Computed values

Crystal, Symmetry, System, Method, Debye temperature from elastic wave velocities [K]
Au₂MoNi, "P4mm, tetragonal", -, DFT-PBEsol, 272.4
Ca2AsH, P4/nmm, -, DFT-PBEsol, 413.7
CdZn6Te7, R3m, -, DFT-PBEsol, 212.4
ZnHfN2, I41/amd, -, DFT-PBEsol, 465.6
CsYTe2, P63/mmc, -, DFT-PBEsol, 177.2
ScTlGeBr6, P312, -, DFT-PBEsol, 121.4
CdHgMg₃SeTe₄, "Cm, monoclinic", -, DFT-r2SCAN, 175.8
Pb₂SrTe₃, "Immm, orthorhombic", constrained to the SrSn₂Te₃ lattice, DFT-PBEsol, 187.2
Ag₂Lu, "P6/mmm, hexagonal", -, DFT-PBEsol, 188.9
Cu₃Ni₃Sn₂, "P6̄m2, hexagonal", "SL with (m, n) = (1, 1)", PET-OMat-S (machine-learned potential), 307.6
Rh₂SnY, "I4/mmm, tetragonal", -, HISS, 354.1
BaInRhSn, "R3m, rhombohedral", -, DFT-PBEsol, 198.7
YLiGa, C2/m, -, DFT-PBEsol, 279.7
Ga₅InSb₆, "Pmm2, orthorhombic", -, DFT-PBEsol, 236.4
CsLuO₂, "R3̄m, rhombohedral", -, DFT-PBEsol, 323.4